Calculated properties

Within r2SCAN+rVV10, C16H17NO6 in P-1 is found to have a formation energy relative to the convex hull of 303 meV/atom, an E_coh per atom of 4.85 eV per atom and a calculated density of 1.45 g/cm^3. Within DFT (r2SCAN), Ca3MgU2N6 in C2/m, monoclinic is found to have a formation energy relative to the convex hull of 41 meV/atom, an E_coh per atom of 5.45 eV per atom, a calculated density of 6.82 g/cm^3 and an E_form (SOC) of -1.506 eV per atom. Within r2SCAN+rVV10, C16H12FeO2Se in P-1, triclinic is found to have a formation energy relative to the convex hull of 271 meV/atom, an E_coh per atom of 5.18 eV per atom and a calculated density of 1.80 g/cm^3. Within r2SCAN+rVV10, C6H8Cl2CuN2 in C2/m, monoclinic is found to have a formation energy relative to the convex hull of 241 meV/atom, an E_coh per atom of 4.48 eV per atom and a calculated density of 2.07 g/cm^3.